Simulation summary

C18H12CrF6 in No. 2 by r2SCAN+rVV10 -> Cr 3d electron count per atom (filled states) 4.9, occupied Cr 3d band center relative to the valence band maximum -1.16 eV, C 2p electron count per atom (filled states) 2.3, occupied C 2p band center relative to the valence band maximum -6.60 eV, H 1s electron count per atom (filled states) 0.6, occupied H 1s band center relative to the valence band maximum -7.45 eV
V3Ni12Al in No. 187 by r²SCAN -> V 3d electron count per atom (filled states) 3.9, centre of gravity of the occupied V 3d states with respect to the Fermi energy -2.91 eV, Ni 3d electron count per atom (filled states) 8.8, centre of gravity of the occupied Ni 3d states with respect to the Fermi energy -2.48 eV, Al 3p electron count per atom (filled states) 2.6, centre of gravity of the occupied Al 3p states with respect to the Fermi energy -4.61 eV
Ag4In3Sn in No. 25 by r²SCAN -> Ag 4d electron count per atom (filled states) 9.8, centre of gravity of the occupied Ag 4d states with respect to the Fermi energy -5.30 eV, In 5s electron count per atom (filled states) 1.4, centre of gravity of the occupied In 5s states with respect to the Fermi energy -5.11 eV, In 5p electron count per atom (filled states) 2.1, centre of gravity of the occupied In 5p states with respect to the Fermi energy -3.35 eV
Ca2AcSnN in No. 123 by r2SCAN+rVV10 -> Sn 5p electron count per atom (filled states) 3.6, centre of gravity of the occupied Sn 5p states with respect to the Fermi energy -1.51 eV, N 2p electron count per atom (filled states) 4.4, centre of gravity of the occupied N 2p states with respect to the Fermi energy -2.45 eV